[r2SCAN+SOC] anti-Ruddlesden-Popper Sr4Sb2O [I4/mmm], mobile electrons: maximum power factor divided by relaxation time at room temperature = 2.6 ×10¹⁰ W/(m K² s), maximum power factor divided by relaxation time at 600 K = 7.5 ×10¹⁰ W/(m K² s), maximum power factor divided by relaxation time at 900 K = 18 ×10¹⁰ W/(m K² s)
[HSE06+SOC] scandium fluoride [P6/mmm], mobile holes (h⁺): maximum power factor divided by relaxation time at room temperature = 21 ×10¹⁰ W/(m K² s), maximum power factor divided by relaxation time at 600 K = 35 ×10¹⁰ W/(m K² s), maximum power factor divided by relaxation time at 900 K = 40 ×10¹⁰ W/(m K² s)
[DFT-HSE06] TbCuPb [P6_3mc], mobile electrons: maximum power factor divided by relaxation time at room temperature = 1.6 ×10¹⁰ W/(m K² s), maximum power factor divided by relaxation time at 600 K = 6.4 ×10¹⁰ W/(m K² s), maximum power factor divided by relaxation time at 900 K = 13 ×10¹⁰ W/(m K² s)
[HSE06+SOC] MgZnSi2P4 [I-4], mobile holes (h⁺): maximum S²σ/τ at room temperature for abs(S) ≥ 100 μV/K = 17 ×10¹⁰ W/(m K² s)
[r2SCAN+SOC] pyrite-type SnO2 [Pa-3], holes: maximum power factor divided by relaxation time at room temperature = 47 ×10¹⁰ W/(m K² s), maximum power factor divided by relaxation time at 600 K = 59 ×10¹⁰ W/(m K² s), maximum power factor divided by relaxation time at 900 K = 61 ×10¹⁰ W/(m K² s)
[HSE06+SOC] Ca4AsNSe [I4mm], mobile holes (h⁺): maximum power factor divided by relaxation time at room temperature = 4.9 ×10¹⁰ W/(m K² s), maximum power factor divided by relaxation time at 600 K = 15 ×10¹⁰ W/(m K² s), maximum power factor divided by relaxation time at 900 K = 29 ×10¹⁰ W/(m K² s)
[r2SCAN+SOC] chalcopyrite CuBSe2, mobile holes (h⁺): maximum S²σ/τ at room temperature for abs(S) ≥ 100 μV/K = 6.7 ×10¹⁰ W/(m K² s)
[HSE06+SOC] MgZnTe2 [P3m1], mobile holes (h⁺): maximum power factor divided by relaxation time at room temperature = 5.6 ×10¹⁰ W/(m K² s), maximum power factor divided by relaxation time at 600 K = 16 ×10¹⁰ W/(m K² s), maximum power factor divided by relaxation time at 900 K = 28 ×10¹⁰ W/(m K² s)
[r2SCAN+SOC] pyrophyllite dehydroxylate (Al2Si4O11), mobile holes (h⁺) (remark: The holes are so heavy that they may hop rather than move in bands, which the calculation assumes): maximum power factor divided by relaxation time at room temperature = 4.6 ×10¹⁰ W/(m K² s), maximum power factor divided by relaxation time at 600 K = 3.8 ×10¹⁰ W/(m K² s), maximum power factor divided by relaxation time at 900 K = 2.8 ×10¹⁰ W/(m K² s)
[r2SCAN+SOC] Ga3O3(PO4) [R3m], mobile holes (h⁺): maximum power factor divided by relaxation time at room temperature = 25 ×10¹⁰ W/(m K² s), maximum power factor divided by relaxation time at 600 K = 36 ×10¹⁰ W/(m K² s), maximum power factor divided by relaxation time at 900 K = 36 ×10¹⁰ W/(m K² s)
[DFT-HSE06] TmBi2O4Br [P4/mmm], mobile electrons: maximum power factor divided by relaxation time at room temperature = 2.3 ×10¹⁰ W/(m K² s), maximum power factor divided by relaxation time at 600 K = 6.3 ×10¹⁰ W/(m K² s), maximum power factor divided by relaxation time at 900 K = 11 ×10¹⁰ W/(m K² s)
[HSE06+SOC] ZrRhP [Pnma], mobile holes (h⁺): maximum power factor divided by relaxation time at room temperature = 17 ×10¹⁰ W/(m K² s), maximum power factor divided by relaxation time at 600 K = 27 ×10¹⁰ W/(m K² s), maximum power factor divided by relaxation time at 900 K = 24 ×10¹⁰ W/(m K² s)